{"formula": "PtV2Ge", "sg": "P4/mmm", "xc": "r²SCAN + spin-orbit coupling", "V orbital moment for magnetization along the c axis [μ_B]": -0.009, "m_orb(V) for M ∥ a [μ_B]": -0.007}